Calculated properties

KHfSe2F (P2_1/m)
functional: r2SCAN+rVV10
energy above the hull (EAH): 0.0 meV atom⁻¹
cohesive energy: 5.03 eV/atom
density: 5.35 g/cm³
heat of formation with spin-orbit effects included: -2.248 eV/atom

Na2CdZrS4 (P2/m)
functional: DFT (r2SCAN)
energy above the hull (EAH): 44 meV atom⁻¹
cohesive energy: 4.04 eV/atom
density: 3.73 g/cm³

Hg2Te2Cl (P-1)
functional: r2SCAN+rVV10
energy above the hull (EAH): 62 meV atom⁻¹
cohesive energy: 1.92 eV/atom
density: 7.15 g/cm³
heat of formation with spin-orbit effects included: -0.359 eV/atom

C14H17N3S (P-1)
functional: r2SCAN+rVV10
energy above the hull (EAH): 174 meV atom⁻¹
cohesive energy: 4.76 eV/atom
density: 1.33 g/cm³

Ba2(OH)2BrCl (P3m1)
functional: DFT (r2SCAN)
energy above the hull (EAH): 13 meV atom⁻¹
cohesive energy: 4.40 eV/atom
density: 3.84 g/cm³

CsEu2Cl5 (I4/mcm)
functional: r2SCAN+rVV10
energy above the hull (EAH): 0.0 meV atom⁻¹
cohesive energy: 4.23 eV/atom
density: 4.41 g/cm³

Cs2K2OsO4 (C2/m)
functional: DFT (r2SCAN)
energy above the hull (EAH): 26 meV atom⁻¹
cohesive energy: 3.92 eV/atom
density: 5.00 g/cm³
heat of formation with spin-orbit effects included: -1.415 eV/atom

MgPo(BO3)2 (R-3)
functional: DFT (r2SCAN)
energy above the hull (EAH): 4 meV atom⁻¹
cohesive energy: 5.59 eV/atom
density: 5.50 g/cm³
heat of formation with spin-orbit effects included: -2.183 eV/atom

MnIn(BF4)2 (P-3m1)
functional: r2SCAN+U
energy above the hull (EAH): 179 meV atom⁻¹
density: 2.97 g/cm³

EuVO4 (I41/amd)
functional: DFT (r2SCAN)
energy above the hull (EAH): 0.0 meV atom⁻¹
cohesive energy: 6.02 eV/atom
density: 5.31 g/cm³

Li3MnV(PO4)2F2 (P-1)
functional: r2SCAN+U
energy above the hull (EAH): 36 meV atom⁻¹
density: 3.26 g/cm³

Rb3K4NaCl8 (R-3m)
functional: r2SCAN+rVV10
energy above the hull (EAH): 27 meV atom⁻¹
cohesive energy: 3.35 eV/atom
density: 2.40 g/cm³